DFT results

[r2SCAN] monoclinic Pt₈GaSi₂ (space group C2/m, no. 12): minimum platinum–silicon bond distance d_min = 2.39 angstrom, minimum platinum–gallium bond distance d_min = 2.46 angstrom
[r2SCAN+U] monoclinic TlCuFeF₆ (space group C2, no. 5): minimum iron–fluorine bond distance d_min = 1.90 angstrom, minimum copper–fluorine bond distance d_min = 1.93 angstrom, minimum thallium–fluorine bond distance d_min = 2.73 angstrom
[r2SCAN+rVV10] trigonal KCdPaCl₆ (space group P-31c, no. 163): minimum protactinium–chlorine bond distance d_min = 2.66 angstrom, minimum cadmium–chlorine bond distance d_min = 2.91 angstrom, minimum potassium–chlorine bond distance d_min = 3.09 angstrom
[r2SCAN] rhombohedral CuAlF₆ (space group R-3, no. 148): minimum aluminum–fluorine bond distance d_min = 1.81 angstrom, minimum copper–fluorine bond distance d_min = 1.89 angstrom
[r2SCAN+rVV10] roubaultite (Cu₂U₃O₈(CO₃)₂(OH)₂·4H₂O): minimum hydrogen–oxygen bond distance d_min = 0.97 angstrom, minimum carbon–oxygen bond distance d_min = 1.27 angstrom, minimum uranium–oxygen bond distance d_min = 1.80 angstrom, minimum copper–oxygen bond distance d_min = 1.93 angstrom
[r2SCAN+rVV10] tetragonal Na₄HgI₄ (space group I4/m, no. 87): minimum sodium–iodine bond distance d_min = 3.09 angstrom, minimum sodium–mercury bond distance d_min = 3.47 angstrom
[r2SCAN] tetragonal Pt₂AuGa (space group P4/mmm, no. 123): minimum platinum–gold bond distance d_min = 2.78 angstrom, minimum platinum–gallium bond distance d_min = 2.78 angstrom
[r2SCAN+rVV10] monoclinic BaPb₂O₂S (space group P2₁/m, no. 11): minimum lead–oxygen bond distance d_min = 2.19 angstrom, minimum barium–oxygen bond distance d_min = 2.64 angstrom, minimum lead–sulfur bond distance d_min = 2.70 angstrom
[r2SCAN+rVV10] Ba6P2I3Cl (space group C2/m): minimum barium–phosphorus bond distance d_min = 3.15 angstrom, minimum barium–chlorine bond distance d_min = 3.26 angstrom, minimum barium–iodine bond distance d_min = 3.51 angstrom
[r2SCAN+U] Rb2NiO2 (space group I4/mmm): minimum nickel–oxygen bond distance d_min = 1.70 angstrom, minimum rubidium–oxygen bond distance d_min = 2.86 angstrom
[r2SCAN] orthorhombic CdVO₃Cl (space group Pnma, no. 62): minimum vanadium–oxygen bond distance d_min = 1.62 angstrom, minimum cadmium–oxygen bond distance d_min = 2.25 angstrom, minimum cadmium–chlorine bond distance d_min = 2.61 angstrom
[r2SCAN] tetragonal ZrCu₆Si₂ (space group P4/mmm, no. 123): minimum Si–Si interatomic distance = 2.30 angstrom, minimum copper–silicon bond distance d_min = 2.31 angstrom, minimum Cu–Cu interatomic distance = 2.53 angstrom, minimum zirconium–silicon bond distance d_min = 2.88 angstrom
[r2SCAN] Na5HgF8 (space group I-4): minimum mercury–fluorine bond distance d_min = 2.13 angstrom, minimum sodium–fluorine bond distance d_min = 2.24 angstrom
[r2SCAN+U] trirutile MnSb₂O₆: minimum antimony–oxygen bond distance d_min = 1.99 angstrom, minimum manganese–oxygen bond distance d_min = 2.11 angstrom
[r2SCAN] orthorhombic NiRhGaAl (space group Pmmm, no. 47): minimum nickel–gallium bond distance d_min = 2.55 angstrom, minimum rhodium–aluminum bond distance d_min = 2.55 angstrom
[r2SCAN] tetragonal Sc₂Pd₆B (space group P4/mmm, no. 123): minimum palladium–boron bond distance d_min = 2.05 angstrom, minimum Pd–Pd interatomic distance = 2.79 angstrom, minimum scandium–palladium bond distance d_min = 2.79 angstrom
[r2SCAN] tetragonal Ba₂H₂BrCl (space group P4mm, no. 99): minimum barium–hydrogen bond distance d_min = 2.67 angstrom, minimum barium–bromine bond distance d_min = 3.32 angstrom, minimum barium–chlorine bond distance d_min = 3.33 angstrom
[r2SCAN] MnFeB (space group Pnma): minimum iron–boron bond distance d_min = 2.07 angstrom, minimum manganese–boron bond distance d_min = 2.24 angstrom
[r2SCAN] tetragonal HfTiMoNi (space group P4mm, no. 99): minimum titanium–molybdenum bond distance d_min = 2.68 angstrom, minimum titanium–nickel bond distance d_min = 2.72 angstrom, minimum hafnium–nickel bond distance d_min = 2.74 angstrom
[r2SCAN+rVV10] cubic Ca₃BiBr₃ (space group Pm-3m, no. 221): minimum calcium–bismuth bond distance d_min = 3.06 angstrom, minimum calcium–bromine bond distance d_min = 3.06 angstrom
[r2SCAN+U] perovskite CoInO₃ (space group Pnma, no. 62): minimum cobalt–oxygen bond distance d_min = 1.92 angstrom, minimum indium–oxygen bond distance d_min = 2.13 angstrom
[r2SCAN] cubic La₆In₂CO (space group Fm-3m, no. 225): minimum lanthanum–carbon bond distance d_min = 2.57 angstrom, minimum lanthanum–oxygen bond distance d_min = 2.60 angstrom, minimum lanthanum–indium bond distance d_min = 3.66 angstrom
[r2SCAN] tetragonal RuRh₄ (space group I4/m, no. 87): minimum Rh–Rh interatomic distance = 2.66 angstrom, minimum ruthenium–rhodium bond distance d_min = 2.68 angstrom
[r2SCAN+rVV10] TlYGeSe3 (space group P21/m): minimum germanium–selenium bond distance d_min = 2.47 angstrom, minimum yttrium–selenium bond distance d_min = 2.82 angstrom, minimum thallium–selenium bond distance d_min = 3.20 angstrom